First-principles data

PbAl(OH)₂F₃ [P-1]
functional: GW (G₀W₀@r2SCAN)
calculated band gap Eg: 7.57 eV

Ti4Nb3Al9 [P4/mmm]
functional: r2SCAN
calculated band gap Eg: 0.00 eV

Bi2CoFeO6 [P4mm]
functional: r2SCAN+U
calculated band gap Eg: 1.89 eV

In₄AlP₃As₂ [I-4m2], constrained to the In₄AlP₃Sb₂ lattice
functional: r2SCANh
calculated band gap Eg: 0.88 eV

PtV₂S₆ [C2/m], two-dimensional crystal, 2-layer slab
functional: HSE06+D3(BJ)
calculated band gap Eg: 0.00 eV

Mg₂Ag₃Ga₃ [Pmmm]
functional: r2SCAN
calculated band gap Eg: 0.00 eV

Ca2RhN2 [C2/m]
functional: r2SCAN
calculated band gap Eg: 0.00 eV

chalcopyrite CuGaS2 [I-42d]
functional: HSE06
calculated band gap Eg: 2.18 eV
lab value: band gap = 2.5 eV (chalcopyrite, 298 K)

Ba2GaNbO6 [Fm-3m]
functional: HSE06
calculated band gap Eg: 4.82 eV

Au₂BiSe [R-3m]
functional: HSE06
calculated band gap Eg: 0.00 eV

Sn₃Pb₃Se₂Te₄ [Cm]
functional: HSE06
calculated band gap Eg: 0.52 eV

ZrSiO4 [I41/amd], +1% biaxial strain in the (110) plane
functional: TPSSh
calculated band gap Eg: 5.76 eV
lab value: unstrained ZrSiO4 (body-centred tetragonal, I41/amd): band gap = 6.5 eV (approximate experimental value)

ZnFe₂(PO₄)₂ [C2/c]
functional: r2SCAN+U
calculated band gap Eg: 2.60 eV

Li2SiTeO6 [R3]
functional: DD-RSH-CAM+SOC
calculated band gap Eg: 7.82 eV

YIrW₃Se₁₂ [R3]
functional: HSE06+D3
calculated band gap Eg: 1.42 eV

MgZrRuAg [P4mm]
functional: PBEsol
calculated band gap Eg: 0.00 eV

K₂RaMnV₂O₈ [P-3m1]
functional: HSE06
calculated band gap Eg: 4.05 eV

C₁₂H₂₆N₆O₈ [P-1]
functional: r2SCAN+rVV10
calculated band gap Eg: 5.39 eV

K₃Ce₃MnS₈ [R-3m]
functional: HSE06
calculated band gap Eg: 0.91 eV

Sr₁₀FeRu₄O₂₀ [I4/m]
functional: HSE06
calculated band gap Eg: 0.30 eV

ZnSc2O4 [Fd-3m]
functional: HSE06
calculated band gap Eg: 4.90 eV

SrSnO₃ [Cmcm], constrained to the CaSnO₃ lattice
functional: HSE06
calculated band gap Eg: 4.78 eV
lab value: SrSnO3 (Pnma): optical gap = 3.88 eV (298 K, direct allowed transition, undoped, UV-visible absorption)

Ba2Pd2Ga3 [C2/m]
functional: r2SCAN
calculated band gap Eg: 0.00 eV

Mn₂Se₃ [R-3m]
functional: HSE06
calculated band gap Eg: 0.00 eV

ErO(SeH) [P4/nmm]
functional: r2SCAN+rVV10
remark: 4f levels left out
calculated band gap Eg: 2.76 eV

Zr3Cu4Si4 [Immm]
functional: HSE06
calculated band gap Eg: 0.00 eV

V9Se8 [P1]
functional: r2SCAN
calculated band gap Eg: 0.00 eV

LaSn [Cmcm], +3% shear strain between [100] and [010]
functional: HSE06
calculated band gap Eg: 0.00 eV

Al₄O₃(AsO₄)₂ [R32]
functional: HSE06
calculated band gap Eg: 4.49 eV

HfGeS₃ [Pnma]
functional: HSE06
calculated band gap Eg: 1.69 eV

KNbO3 [Amm2], at 5 GPa
functional: HSE06
calculated band gap Eg: 3.36 eV

MgCd₃Ga₅ [Fmm2], +3.6% shear deformation between [100] and [001]
functional: vdW-DF-cx
calculated band gap Eg: 0.00 eV